We ran r²SCAN on Ba₄Cu₃Al (space group Pmm2) and found that its D_calc is 4.82 g/cm^3.
We ran r²SCAN on Ti₂TaAl₅ (space group Pmm2) and found that its D_calc is 5.372 g/cm^3, its average distance from each atom to its closest neighbor is 2.745 Å, its unit-cell parameter a is 3.900 Å, its unit-cell parameter b is 4.025 Å, its length of lattice vector c is 8.105 Å and its mean bond length between the Ta site and its 12 nearest neighbours is 2.831 Å.
When a-Ge–Te–Se (23 at.% Ge, 60 at.% Te and 17 at.% Se) is calculated with r2SCAN+rVV10 (remark: a learned potential made the glass), the material density is 5.148 g/cm^3, the E-modulus is 18.245 GPa, the average atomic coordination is 2.543, the average distance between bonded atoms is 2.627 Å and the ΔE_form is 0.010 eV/atom.
We ran r²SCAN on TiCu₂ (space group P6/mmm) and found that its D_calc is 7.437 g/cm^3, its average distance from each atom to its closest neighbor is 2.468 Å, its unit-cell parameter a is 4.226 Å, its length of lattice vector c is 2.526 Å and its average nearest-neighbor distance around Cu (CN = 11) is 2.623 Å.
When YSi₂ (space group Fm3̄m) is calculated with r²SCAN, the D_calc is 3.347 g/cm^3, the average distance from each atom to its closest neighbor is 2.859 Å, the unit-cell parameter a is 6.603 Å and the shortest interatomic distance involving Y is 2.859 Å. In experiments on YSi2 (phase not stated), the density is 4.35 g/cm³ (pycnometry).
We ran r²SCAN on Mn₂ThU₇N₁₆ (space group P4/mmm) and found that its D_calc is 11.59 g/cm^3, its formation energy ΔE_cp relative to the most competing phases is 28 meV atom⁻¹, its energy of cohesion is 6.37 eV/atom and its density of states at the Fermi energy is 0.35 per eV per atom.
We ran r²SCAN on Sc₄BN₅ (space group P2₁/c) and found that its D_calc is 4.01 g/cm^3, its formation energy ΔE_cp relative to the most competing phases is 65 meV atom⁻¹ and its energy of cohesion is 6.58 eV/atom.
When PbTaSe₂ (space group P6̄m2) is calculated with r²SCAN, the D_calc is 9.23 g/cm^3, the formation energy ΔE_cp relative to the most competing phases is -19 meV atom⁻¹ and the density of states at the Fermi energy is 0.44 per eV per atom.
We ran r2SCAN+U on Ag2HfVO5 (space group P-1) and found that its D_calc is 5.90 g/cm^3, its formation energy ΔE_cp relative to the most competing phases is 61 meV atom⁻¹ and its density of states at the Fermi energy is 0.03 per eV per atom.
We ran r2SCAN+rVV10 on a-Al₀.₇₅Sr₀.₂₅Ox (remark: a learned potential made the glass) and found that its material density is 3.39 g/cm^3.
When Sr5Cr5O14 (space group R-3m) is calculated with r2SCAN+U, the D_calc is 5.07 g/cm^3, the formation energy ΔE_cp relative to the most competing phases is 19 meV atom⁻¹ and the density of states at the Fermi energy is 0.39 per eV per atom.
When SrZnSnSe₄ (space group Ama2) is calculated with r2SCAN+rVV10, the D_calc is 4.97 g/cm^3, the formation energy ΔE_cp relative to the most competing phases is 12 meV atom⁻¹ and the energy of cohesion is 3.64 eV/atom. In experiments on SrZnSnSe4 (orthorhombic), the density is 5.009 g/cm³ (X-ray density).